First-principles data

DFT (LDA) gives InAg7S4 in C2/m a cell volume V (Z = 2) of 523.4 Å³ and a volume per atom of 21.81 Å³.
DFT (r2SCAN) gives Ag2MnO2 in R-3m a unit-cell volume (hexagonal axes) of 197.6 Å³, a number of atoms in the cell of 15 and a volume per atom of 13.17 Å³.
DFT (r2SCAN) predicts that Co3Pt12Zn in P4/mmm, No. 123 has a unit cell volume (Z = 1) of 232.8 Å³.
r2SCAN+SOC gives Ga4AlN2P3 in R3m, No. 160 a unit cell volume (hexagonal axes) of 495.9 Å³ and a number of formula units Z of 3.
HSE06+D3 predicts that ZrSHCl in R3m, No. 160 has a volume of the unit cell (hexagonal axes) of 204.9 Å³, a number of atoms in the cell of 12 and a volume per atom of 17.08 Å³.
PBE+D3(BJ) gives InGaSSe in R3m, No. 160 a cell volume (hexagonal axes, 12 atoms) of 302.5 Å³ and a volume per atom of 25.21 Å³.
DFT (r2SCAN) predicts that Hf2ZrS in R3m, No. 160 has a cell volume V (hexagonal axes) of 246.0 Å³ and a number of formula units Z of 3.
DFT (PBEsol) predicts that WCrO6 in P4/nmm, No. 129 has a unit-cell volume of 221.9 Å³, a number of formula units Z of 2 and a volume per atom of 13.87 Å³.
PW91 gives Nb2CSn MAX phase in P6_3/mmc, No. 194 a volume of the conventional unit cell (Z = 2) of 129.5 Å³.
DFT (r2SCAN) gives Ca3Sn3O4 in P-3m1, No. 164 a volume of the conventional unit cell of 182.1 Å³, a number of formula units Z of 1 and a volume per atom of 18.21 Å³.
r2SCAN+rVV10 predicts that C4H12N2O8P2Zn2 in P-1, No. 2 has a cell volume of 516.0 Å³ and a number of formula units Z of 2.
DFT (r2SCAN) predicts that PdIn in P6/mmm has a unit cell volume (Z = 3) of 121.9 Å³.
r2SCAN+D3(BJ)-ATM gives ZrTa2WC4 in R3m, No. 160 a unit-cell volume (hexagonal axes, Z = 3) of 270.0 Å³ and a volume per atom of 11.25 Å³.
DFT (PBE) gives FeNiO2 in P4/mmm a unit cell volume of 39.09 Å³ and a number of formula units Z of 1.
DFT (LDA) predicts that ScPbIO6 in P312, No. 149 has a cell volume V of 127.7 Å³ and a number of atoms in the cell of 9.
DFT (r2SCAN) gives Hf3N4H in P4mm, No. 99 a unit cell volume (8 atoms) of 88.56 Å³.
DFT (PBE) gives NbRh in P4/mmm, No. 123 a cell volume of 31.72 Å³ and a number of atoms in the cell of 2.
DFT (r2SCAN) predicts that NiBe2Si in I4/mmm has a unit cell volume (Z = 4) of 156.0 Å³.
r2SCAN+U gives Ti2Si2O7 in C2/m, No. 12 a unit cell volume of 243.3 Å³ and a number of atoms in the cell of 22.
PET-OMat-S (machine-learned potential) predicts that ordered Hf0.5Ti0.5O2 in Pc, No. 7 has a unit cell volume (12 atoms) of 131.6 Å³.
DFT (PBEsol) predicts that LiScO2 in I41/amd has a conventional cell volume (16 atoms) of 160.7 Å³.
PET-OMat-S (machine-learned potential) predicts that VCuO4 in Imma has a unit-cell volume of 281.5 Å³ and a number of atoms in the cell of 24.
DFT (PBE) gives CuAu-ordered InGaSb2 a volume of the unit cell of 134.0 Å³ and a number of formula units Z of 1.
rVV10 gives Ge2STe3 in Cm, No. 8 a unit cell volume of 394.8 Å³, a number of formula units Z of 2 and a volume per atom of 32.90 Å³.
r2SCAN+rVV10 gives NaLuSi2O4(OH)4 in P2_1, No. 4 a volume of the unit cell of 291.8 Å³ and a number of formula units Z of 2.
GFN1-xTB (tight binding) gives ordered W0.5Mo0.5S2 in P-6m2, No. 187 (remark: doubtful: it relaxed to a cell whose proportions differ from the given one's by over 8%) a conventional cell volume (6 atoms) of 103.8 Å³.
PET-OMat-S (machine-learned potential) predicts that Nb3TiRh2 in P4mm, No. 99 has a unit-cell volume (Z = 1) of 100.1 Å³.
DFT (PBEsol) gives MgCu2GeTe4 in I-42m, No. 121 a cell volume (Z = 2) of 446.3 Å³.
SevenNet-l3i5 (machine-learned potential) predicts that HfWSiPd in Pmmm, No. 47 (remark: doubtful: it relaxed to a cell whose proportions differ from the given one's by over 8%) has a conventional cell volume of 63.76 Å³, a number of formula units Z of 1 and a volume per atom of 15.94 Å³.
DFT (PBEsol) gives Hf5Pd3 in P4/mmm a unit cell volume of 148.8 Å³ and a number of formula units Z of 1.
MS-PBEl gives Cs2SN2 in R-3m, No. 166 a unit cell volume (hexagonal axes, Z = 3) of 479.1 Å³.
HISS predicts that 9R-BaRuO3 in R-3m, No. 166 has a unit cell volume (hexagonal axes, Z = 9) of 601.0 Å³.